Computed values

Crystal & Symmetry & System & Functional & Remark & Result \\
\hline
tetragonal Sr$_2$Ag$_2$Pd$_2$ZnGe$_3$ & No. 115 & superlattice with a 1 + 1 repeat & PBEsol & - & electronic DOS in a window of about ±0.4 eV centered on the Fermi energy 0.438 states/eV per atom \\
W3NbS6Te2 & Imm2 & - & r²SCAN & - & electronic DOS in a window of about ±0.4 eV centered on the Fermi energy 0.313 states/eV per atom \\
rhombohedral Y$_4$Zn$_3$In & No. 166 & - & r2SCAN+SOC & - & electronic DOS in a window of about ±0.4 eV centered on the Fermi energy 0.695 states/eV per atom \\
Cr6AlP & Pm-3 & Cl substituting for P, 1 in 4 & LDA & - & electronic DOS in a window of about ±0.4 eV centered on the Fermi energy 0.784 states/eV per atom \\
tetragonal ZrVRh$_6$ & No. 123 & neutral Zr vacancy defect, 32-site supercell & HSE06 & - & electronic DOS in a window of about ±0.4 eV centered on the Fermi energy 0.624 states/eV per atom \\
hexagonal Ta$_2$Nb$_2$MoP$_5$ & No. 187 & - & r2SCAN+SOC & - & electronic DOS in a window of about ±0.4 eV centered on the Fermi energy 0.288 states/eV per atom \\
rhombohedral Y$_8$As$_3$PS$_3$ & No. 166 & neutral H in an interstitial position, 30-site supercell & PBEsol & - & electronic DOS in a window of about ±0.4 eV centered on the Fermi energy 0.357 states/eV per atom \\
orthorhombic Mn$_3$Co$_2$PtNi$_2$ & No. 42 & biaxial ε$_∥$ = -1.2%, (001) plane & PBEsol & doubtful & electronic DOS in a window of about ±0.4 eV centered on the Fermi energy 1.160 states/eV per atom; largest atomic spin magnetic moment 2.755 μB; strain energy 3.754 meV atom⁻¹; direction-averaged in-plane stress σ$_{ip}$ (positive for tension) -4.537 GPa \\